* intermetallic Sc2Mn3Zn2Cd2 (Fmm2): SevenNet-0 (machine-learned potential) conventional cell volume 590.7 Å³, number of atoms in the cell 36
* copper cadmium mercury iodide (Cu4CdHgI8) (Amm2): PBEsol volume of the conventional unit cell 887.6 Å³, number of formula units Z 2
* hcp Mg (P63/mmc): MS2 volume of the unit cell (2 atoms) 45.00 Å³
* SnGe2Si (Pna2_1): r²SCAN unit cell volume (16 atoms) 393.9 Å³, volume per atom 24.62 Å³
* Hf9Mo4Ni (P63/mmc): r²SCAN cell volume V 547.1 Å³, number of atoms in the cell 28
* VNa3S2Se2 (Cmm2): PBEsol cell volume 657.5 Å³, number of atoms in the cell 16, volume per atom 41.10 Å³
* gallium fluoride (Pm-3m): LDA cell volume V 52.58 Å³, number of atoms in the cell 4
* Co2Pt2Cu5 (Imm2): EAM (force field) unit cell volume (Z = 2) 212.2 Å³
* magnesium rhodium tin silicide (Mg4Rh2SnSi) (P-6m2): r²SCAN unit cell volume 144.2 Å³, number of formula units Z 1
* yttrium antimonide (Y2Sb) (P4/nmm): PBEsol cell volume V 163.2 Å³, number of formula units Z 2
* PdFrPo (C2/m): r2SCAN+rVV10 volume of the unit cell 448.8 Å³, number of atoms in the cell 12
* intermetallic Ru2Cu2Zn3Cd (Fmmm): SevenNet-0 (machine-learned potential) volume of the conventional unit cell 455.2 Å³, number of formula units Z 4
* copper magnesium aluminum chloride (CuMgAlCl6) (P1): r2SCAN+rVV10 cell volume (18 atoms) 399.2 Å³
* intermetallic Au3Zn5Cu3 (Cm): r²SCAN conventional cell volume 310.8 Å³, number of formula units Z 2, volume per atom 14.13 Å³
* titanium monoboride (P2_1/m): SevenNet-l3i5 (machine-learned potential) cell volume V 42.61 Å³, number of formula units Z 2, volume per atom 10.65 Å³
* thallium aluminum tungsten oxide (TlAlW2O8) (P-3m1): r²SCAN cell volume V 198.9 Å³, number of atoms in the cell 12